Simulation summary

[Boltzmann equation in r²SCAN+rVV10, with Al's mass set to 9] zinc-blende AlSb, temperature: 300, mass of: Al, mass: 9.0: Tr(κ_ph)/3 at T = 300 K from the phonon Boltzmann equation at the r2SCAN level, with one atomic species assigned a different mass = 64.87 W/(m K), phonon thermal conductivity κ_ph in the highest-κ direction at 300 K, from the Boltzmann equation with r2SCAN and a modified mass for one element = 64.87 W/(m K), minimum over directions of the lattice thermal conductivity κ_l at 300 K from r2SCAN Boltzmann transport with mass substitution on one element = 64.87 W/(m K), ratio of maximum to minimum directional lattice thermal conductivity at 300 K from the Boltzmann transport equation with r2SCAN and an altered atomic mass for one element = 1.00, direction-averaged κ_L at 300 K without isotope scattering (r2SCAN phonon BTE, modified atomic mass for one element) = 69.87 W/(m K), mean phonon Γ/ω at 300 K (r2SCAN BTE, atomic mass of one species altered) = 0.32 %
[Boltzmann equation in r²SCAN, with Mg's mass set to 67] ordered MgSe0.75S0.25 (R3m), temperature: 300, mass of: Mg, mass: 67.0: Tr(κ_ph)/3 at T = 300 K from the phonon Boltzmann equation at the r2SCAN level, with one atomic species assigned a different mass = 12.54 W/(m K), phonon thermal conductivity κ_ph in the highest-κ direction at 300 K, from the Boltzmann equation with r2SCAN and a modified mass for one element = 13.51 W/(m K), minimum over directions of the lattice thermal conductivity κ_l at 300 K from r2SCAN Boltzmann transport with mass substitution on one element = 10.60 W/(m K), ratio of maximum to minimum directional lattice thermal conductivity at 300 K from the Boltzmann transport equation with r2SCAN and an altered atomic mass for one element = 1.27, direction-averaged κ_L at 300 K without isotope scattering (r2SCAN phonon BTE, modified atomic mass for one element) = 13.24 W/(m K), mean phonon Γ/ω at 300 K (r2SCAN BTE, atomic mass of one species altered) = 0.97 %